Simulation summary

- defect chalcopyrite ZnIn2Te4: PET-MAD-S 1.6 (machine-learned potential) cell volume 478.4 Å³, number of formula units Z 2
- Nd1 Ni1 Sb2 (P4/nmm): PBEsol+U cell volume V 188.6 Å³, number of atoms in the cell 8